{"compound": "Ge1 O3 Zr1", "space_group": "#148", "method": "HSE06+D3", "highest Γ-point phonon frequency without LO–TO splitting (HSE06) [1/cm]": 687, "strongest IR line intensity normalized to the sum of all IR intensities, calculated with HSE06 [%]": 37, "band strength A of the most intense infrared absorption with the HSE06 hybrid functional [km/mol per formula unit]": 2301, "summed intensity of all IR-active modes per unit volume with the HSE06 hybrid functional [km/mol per Å³]": 82.74}